crystal, symmetry, system, method, result, experiment
B20 CoSi, -, "double counting: fixed, bands: r2scan, kelvin: 600", "r²SCAN+DMFT at 600 K with a fixed double counting, paramagnetic", "calculated paramagnetic-phase band gap from dynamical mean-field theory 0.0 eV; correlation-induced mass enhancement calculated with DMFT 1.27; DMFT Sommerfeld coefficient per mole of formula units 0.9 mJ/(mol K²); maximum persistent local moment μ_loc (one Cartesian component, paramagnetic DMFT) 0.06 μ_B", "CoSi (B20, P213): Sommerfeld coefficient = 1.1 mJ/(mol K²)"
FeB-type MnB, Pnma, "double counting: fixed, bands: pbesol, kelvin: 300", "PBEsol+DMFT at 300 K with a fixed double counting, paramagnetic", "calculated paramagnetic-phase band gap from dynamical mean-field theory 0.0 eV; correlation-induced mass enhancement calculated with DMFT 4.58; DMFT Sommerfeld coefficient per mole of formula units 30.1 mJ/(mol K²); maximum persistent local moment μ_loc (one Cartesian component, paramagnetic DMFT) 1.15 μ_B; largest single-axis instantaneous local moment from dynamical mean-field theory 2.27 μ_B", "band gap = 0 eV (a metal, no gap), Sommerfeld coefficient = 5.48 mJ/(mol K²)"
V2C, Pbcn, -, "PBEsol+DMFT at 600 K with a fixed double counting, paramagnetic", "calculated paramagnetic-phase band gap from dynamical mean-field theory 0.0 eV; correlation-induced mass enhancement calculated with DMFT 1.23; DMFT Sommerfeld coefficient per mole of formula units 4.6 mJ/(mol K²); largest single-axis instantaneous local moment from dynamical mean-field theory 1.80 μ_B; maximum persistent local moment μ_loc (one Cartesian component, paramagnetic DMFT) 0.12 μ_B", "VC0.5 (alloy, orthorhombic, Pbcn): band gap = 0 eV (a metal, no gap), Sommerfeld coefficient = 2.27 mJ/(mol K²)"